{"compound": "calcium oxide (CaO)", "space_group": "P6_3/mmc, #194", "method": "HSEsol", "unit-cell volume (4 atoms) [Å³]": 63.84}
{"compound": "ordered BaSrSn0.5Ge0.5S4", "space_group": "Pm, #6", "method": "PET-OMAD-S+D3(BJ) (machine-learned potential)", "unit-cell volume (14 atoms) [Å³]": 353.9, "volume per atom [Å³]": 25.28}
{"compound": "HfCuSn", "space_group": "P6_3mc, #186", "method": "DFT-r2SCAN", "unit-cell volume [Å³]": 110.1, "number of atoms in the cell": 6}
{"compound": "luzonite-type In0.75Ga0.25As", "space_group": "P-43m, #215", "method": "DFT (LDA)", "unit-cell volume (8 atoms) [Å³]": 210.4, "volume per atom [Å³]": 26.30}
{"compound": "wurtzite InAs", "space_group": "P63mc", "method": "DFT-PBEsol", "unit-cell volume (4 atoms) [Å³]": 113.0}
{"compound": "NaCl-type yttrium bismuthide", "method": "DFT-r2SCAN", "unit-cell volume (Z = 4) [Å³]": 253.6}
{"compound": "2H-vanadium diselenide", "method": "r2SCAN+rVV10", "unit-cell volume (6 atoms) [Å³]": 123.0}
{"compound": "Ba3Se2Po", "space_group": "P-3m1", "method": "DFT-r2SCAN", "unit-cell volume [Å³]": 238.7, "number of atoms in the cell": 6, "volume per atom [Å³]": 39.78}